Formula	Space group	Method	Quasiparticle band narrowing at the Fermi energy (G₀W₀ on top of r²SCAN) [%]	Occupied bandwidth from G₀W₀ on top of r²SCAN [eV]	Z(EF) from r2SCAN-based G0W0
SbI4	P-43m	G0W0 from r2SCAN	-25	3.36	0.60